First-principles data

| Formula | Space group | System | Functional | Remark | Result |
|---|---|---|---|---|---|
| Ca<sub>2</sub>AgZn<sub>2</sub> | C2/c, no. 15 | - | DFT-r2SCAN | - | CIELAB lightness L* 89; color coordinate a* -1; CIELAB b* 4; C* value in CIELAB color space 4 |
| W<sub>3</sub>SeS<sub>5</sub> | Cc, no. 9 | H at an interstitial site (H<sub>i</sub>) | the study of a defect in HSE06 (with r²SCAN+rVV10's lattice and size correction) | - | HSE06 donor ionization energy 0.42 eV; defect acceptor ionization energy E<sub>A</sub> − E<sub>V</sub> calculated with HSE06 1.26 eV; deepest defect level from the nearest band edge (HSE06) 0.42 eV; HSE06 formation energy of H_i⁺ at the VBM (H<sub>2</sub> gas reference) 1.49 eV |
| SrAlSi | P6<sub>3</sub>/mmc, no. 194 | - | DFT-r2SCAN | - | Fermi-level density of states 0.40 per eV per atom |
| Y<sub>3</sub>Fe<sub>2</sub>Ge<sub>7</sub> | Cmmm, no. 65 | - | DFT-r2SCAN | - | mean atoms-in-molecules (AIM) charge on Y 1.67 e; mean atoms-in-molecules (AIM) charge on Fe -0.28 e; mean atoms-in-molecules (AIM) charge on Ge -0.64 e |
| Ti3SeBr7 | P3 | - | r²SCAN+U+rVV10 | - | mean atoms-in-molecules (AIM) charge on Ti 1.75 e; mean atoms-in-molecules (AIM) charge on Se -0.96 e; mean atoms-in-molecules (AIM) charge on Br -0.61 e |
| Ag<sub>3</sub>SnF<sub>7</sub> | Cm, no. 8 | - | DFT-r2SCAN | - | position of the strongest infrared absorption band 265 cm-1; intensity of the strongest infrared line 320 km/mol; sum of IR intensities 2157 km/mol; highest polar LO phonon frequency 571 cm-1 |
| Li<sub>2</sub>MnBr<sub>4</sub> | Cmmm, no. 65 | - | r²SCAN+U | - | 1D u<sub>rms</sub>(Li) at 0 K 0.116 angstrom; 1D u<sub>rms</sub>(Mn) at 0 K 0.054 angstrom; 1D u<sub>rms</sub>(Br) at 0 K 0.051 angstrom |
| Sr4PdZn | C2/c | - | DFT-r2SCAN | - | ħω_p 2.36 eV; rms Fermi velocity ⟨v_F²⟩^(1/2) 3.30 ×10⁵ m/s; ρ·λ 32.7 ×10⁻¹⁶ Ω m²; lowest Drude plasma frequency 1.72 eV; plasma frequency along the direction where it is highest 2.84 eV; resistivity–mean free path product along the best axis 24.7 ×10⁻¹⁶ Ω m² |
| Eu<sub>7</sub>H<sub>12</sub>Br<sub>2</sub> | P-6, no. 174 | Eu-151 Moessbauer spectrometry | DFT-r2SCAN | - | mean isomer shift δ with respect to EuF<sub>3</sub> -11.0 mm/s |
| a-Se-As-Ge (33 at.% As and 32 at.% Ge, balance Se) | - | - | r²SCAN+rVV10 | a learned potential made the glass; this method failed its lab check; its conductivities tend to be low | k<sub>AF</sub> (T = 100 K) 0.163 W m⁻¹ K⁻¹; k<sub>AF</sub> (T = 150 K) 0.175 W m⁻¹ K⁻¹; k<sub>AF</sub> (T = 200 K) 0.179 W m⁻¹ K⁻¹; k<sub>AF</sub> (T = 250 K) 0.182 W m⁻¹ K⁻¹; k<sub>AF</sub> (T = 400 K) 0.185 W m⁻¹ K⁻¹; k<sub>AF</sub> (T = 500 K) 0.186 W m⁻¹ K⁻¹ |
| Mn2Pd9Sb | P4/mmm | - | DFT-r2SCAN | - | saturation magnetization 0.61 T; DOS spin polarization at E<sub>F</sub> -20 % |
| ordered Cs<sub>0.8</sub>Rb<sub>0.2</sub>H | R-3m, no. 166 | - | r²SCAN+rVV10 shifted to the HSE06 gap | - | refractive index in the long-wavelength limit 1.69; electronic part of the relative permittivity (ε<sub>el</sub>) 2.86; refractive index at 589 nm 1.75; birefringence Δn at long wavelengths 0.002; Δn at 589 nm 0.002; ν<sub>d</sub> 14 |